First-principles data

RbSbS2 (Cc, no. 9); r2SCAN+rVV10; net moment 0.00 μB/formula unit
wadsleyite (magnesium orthosilicate) (Imma, no. 74); r2SCAN+rVV10; net magnetic moment 0.00 μB/formula unit
Co5Cr (Amm2, no. 38); DFT-r2SCAN; net moment per formula unit 5.71 μB
Ga2Fe3Mo3 (R-3m, no. 166); DFT-PBEsol (remark: another spin order may be lower); total spin moment 2.67 μB per formula unit
Ta2Zr5La3 (Pm, no. 6); DFT-r2SCAN (remark: the magnetic order is undecided); magnetic moment 0.03 μB per formula unit
Zn3Sr2O5 (Immm, no. 71); DFT-HSE06; net magnetic moment 0.00 μB/formula unit
Y2Ba3P4 (Cmcm, no. 63); DFT-r2SCAN; magnetic moment 0.00 μB/formula unit
CuCoP2S6 (P-31c); r2SCAN+rVV10; total magnetic moment 0.00 μB per formula unit
PbSi3O8 (Immm); DFT-r2SCAN; total spin moment 0.00 μB per formula unit
LaBr3Cl2O4 (P-1, no. 2); r2SCAN+rVV10; magnetic moment per formula unit 0.00 μB
antiperovskite PtMn3N; r2SCAN+rVV10 (remark: not the ground state); net magnetic moment 11.02 μB per formula unit
Ga2YLa2 (P4/mbm, no. 127); DFT-r2SCAN; total magnetic moment per formula unit 0.00 μB
Ir3CrLa2P4 (P-4m2, no. 115); rMGGAC (remark: other calculations of this phase find no net moment); magnetic moment 3.02 μB per formula unit
CdMg4S5 (I-4m2, no. 119); DFT-r2SCAN; total magnetic moment per formula unit 0.00 μ_B
Mo3Sb6As (I4/mmm, no. 139); r2SCAN+rVV10; total magnetic moment per formula unit 0.00 μ_B
ReNaN2 (R3m, no. 160); DFT-r2SCAN; total spin moment 0.00 μB per formula unit
HoPtAs (P63/mmc); DFT-r2SCAN (remark: 4f moments left out); total magnetic moment per formula unit 0.00 μB
Li2Na3RbSb2 (R-3m, no. 166); r2SCAN+rVV10; magnetic moment 0.00 μB per formula unit
NbScRa2O6 (Fm-3m, no. 225); DFT-r2SCAN; net magnetic moment 0.00 μB/formula unit
GdU2O5F (P-3m1); DFT-r2SCAN; total magnetic moment 0.00 μB/formula unit
Ni2PtFeN (P4/mmm, no. 123); rev-vdW-DF2+SOC (remark: not the ground state); magnetic moment per formula unit 0.00 μB
Ti3FeMg2N6 (P2/m, no. 10); DFT-r2SCAN; total spin moment per formula unit 0.00 μB
Suzuki-type MnNa6Cl8; DFT-r2SCAN (remark: other calculations of this phase find no net moment); total magnetic moment 5.00 μB/formula unit
ReTiBiKO6 (R3m, no. 160); DFT-HSE06; net moment per formula unit 0.00 μB
C12TeF10 (bis(pentafluorophenyl) telluride) (P21, no. 4); DFT-r2SCAN; net magnetic moment 0.00 μB per formula unit
FeCsI3 (C2/c, no. 15); r2SCAN+U+rVV10; magnetic moment per formula unit 0.00 μB
CoFe (Pm-3m, no. 221); revPBE; net magnetic moment 4.39 μB per formula unit
Be49C17N10 (R3m, no. 160); DFT-r2SCAN; total magnetic moment per formula unit 0.00 μB
Li3Ce2PaS6 (C2/m); DFT-r2SCAN; magnetic moment 3.93 μB/formula unit
ZnFe2F8 (P-4); r2SCAN+U; total spin moment per formula unit 0.00 μB
MnMg4Te4Se (I-4, no. 82); r2SCAN+rVV10; magnetic moment per formula unit 0.00 μB
Ba2S3 (Ibam, no. 72); r2SCAN+rVV10; magnetic moment 0.00 μB per formula unit